DFT results

Crystal & Symmetry & Theory & Result \\
\hline
LaNi$_{3}$Au$_{2}$ & No. 191 & r2SCAN meta-GGA & NN Ni–Au separation 2.59 angstrom; NN La–Au separation 3.05 angstrom \\
Na4UPu3Se8 & R-3m & r2SCAN+rVV10 & NN U–Se separation 2.92 angstrom; NN Pu–Se separation 2.93 angstrom; NN Na–Se separation 3.02 angstrom \\
SrNi$_{4}$Sb$_{12}$ & No. 204 & r2SCAN meta-GGA & NN Ni–Sb separation 2.60 angstrom; NN Sr–Sb separation 3.49 angstrom \\
trigonal thulium(III) hydride & - & r2SCAN meta-GGA & NN Tm–H separation 2.08 angstrom; closest H–H contact distance 2.09 angstrom \\
LaMn$_{3}$Sc$_{4}$O$_{12}$ & No. 204 & r2SCAN+U & NN Mn–O separation 1.92 angstrom; NN Sc–O separation 2.09 angstrom; NN La–O separation 2.73 angstrom \\
A15 Nb$_{3}$Te & - & r2SCAN meta-GGA & closest Nb–Nb contact distance 2.63 angstrom; NN Nb–Te separation 2.95 angstrom \\
YZr$_{2}$Ga & No. 63 & r2SCAN meta-GGA & NN Zr–Ga separation 2.98 angstrom; NN Y–Ga separation 3.07 angstrom \\
Rb$_{3}$La$_{2}$YSe$_{6}$ & No. 12 & r2SCAN+rVV10 & NN Y–Se separation 2.91 angstrom; NN La–Se separation 3.02 angstrom; NN Rb–Se separation 3.41 angstrom \\
EuAcAl$_{3}$O$_{7}$ & No. 4 & r2SCAN meta-GGA & NN Al–O separation 1.73 angstrom; NN Eu–O separation 2.48 angstrom; NN Ac–O separation 2.52 angstrom \\
TlAg$_{2}$RhF$_{8}$ & No. 10 & r2SCAN meta-GGA & NN Rh–F separation 1.97 angstrom; NN Tl–F separation 2.11 angstrom; NN Ag–F separation 2.35 angstrom \\
RbPb2VCl8 & P2/m & r2SCAN+U+rVV10 & NN V–Cl separation 2.40 angstrom; NN Pb–Cl separation 2.80 angstrom; NN Rb–Cl separation 3.09 angstrom \\
CaLa$_{2}$Al$_{9}$ & No. 166 & r2SCAN meta-GGA & closest Al–Al contact distance 2.70 angstrom; NN La–Al separation 3.29 angstrom; NN Ca–Al separation 3.31 angstrom \\
La$_{3}$Ag$_{11}$ & No. 71 & r2SCAN meta-GGA & closest Ag–Ag contact distance 2.74 angstrom; NN La–Ag separation 3.21 angstrom \\
Ti$_{2}$PdZn$_{3}$ & No. 65 & r2SCAN meta-GGA & NN Pd–Zn separation 2.64 angstrom; NN Ti–Zn separation 2.70 angstrom \\
BaPuBr$_{6}$ & No. 148 & r2SCAN+U & NN Pu–Br separation 2.77 angstrom; NN Ba–Br separation 3.25 angstrom \\
CaRuAl$_{4}$Si$_{2}$ & No. 123 & r2SCAN meta-GGA & closest Si–Si contact distance 2.36 angstrom; NN Ru–Al separation 2.50 angstrom; NN Ca–Si separation 3.13 angstrom \\
Na2NbF7 & C2/c & r2SCAN meta-GGA & NN Nb–F separation 1.94 angstrom; NN Na–F separation 2.28 angstrom \\
InMoS$_{2}$ & No. 194 & r2SCAN+rVV10 & NN Mo–S separation 2.42 angstrom; closest In–In contact distance 3.18 angstrom \\
Sc$_{3}$Ga$_{5}$O$_{12}$ & No. 230 & r2SCAN meta-GGA & NN Ga–O separation 1.83 angstrom; NN Sc–O separation 2.25 angstrom \\
Rb(NH3)2Br & C2/c & r2SCAN+rVV10 & NN N–H separation 1.02 angstrom; NN H–Br separation 2.59 angstrom; NN Rb–N separation 3.05 angstrom \\
ZrPt$_{5}$Si & No. 123 & r2SCAN meta-GGA & NN Pt–Si separation 2.47 angstrom; NN Zr–Pt separation 2.83 angstrom \\
LiYAc2S5 & Cmc21 & r2SCAN meta-GGA & NN Li–S separation 2.35 angstrom; NN Y–S separation 2.64 angstrom; NN Ac–S separation 2.98 angstrom \\
NaLaI$_{4}$ & No. 10 & r2SCAN+rVV10 & NN La–I separation 3.12 angstrom; NN Na–I separation 3.19 angstrom \\
PrGeBO$_{5}$ & No. 144 & r2SCAN meta-GGA & NN B–O separation 1.45 angstrom; NN Ge–O separation 1.72 angstrom; NN Pr–O separation 2.40 angstrom \\